Computed values

We ran PBE on Cu₃Al₅ (space group Pmm2) and found that its conventional cell volume (8 atoms) is 115.5 Å³.